r2SCAN+rVV10 predicts that TaNbSiTe4 (space group P2_1/c) (temperature: 300) (remark: without scattering by electrons) has a highest directional κL at 300 K (r2SCAN+vdW) of 16.3 W/m·K, a κL (avg., isotopically pure, 300 K, r2SCAN-BTE) of 11.08 W/m·K, a lattice contribution to the thermal conductivity along a at 300 K (Boltzmann transport, r2SCAN functional) of 2.30 W/m·K, a phonon thermal conductivity along b at 300 K from r²SCAN Boltzmann transport calculations of 14.59 W/m·K and a c-axis lattice thermal conductivity at 300 K from the Boltzmann transport equation with r2SCAN of 16.33 W/m·K. r2SCAN+D4 predicts that 2H-VTe2 (temperature: 300) (remark: without scattering by spins) has a highest directional κL at 300 K (r2SCAN+vdW) of 20.0 W/m·K, a κL (avg., isotopically pure, 300 K, r2SCAN-BTE) of 14.57 W/m·K, a lattice contribution to the thermal conductivity along a at 300 K (Boltzmann transport, r2SCAN functional) of 19.98 W/m·K, a phonon thermal conductivity along b at 300 K from r²SCAN Boltzmann transport calculations of 19.98 W/m·K and a c-axis lattice thermal conductivity at 300 K from the Boltzmann transport equation with r2SCAN of 1.63 W/m·K.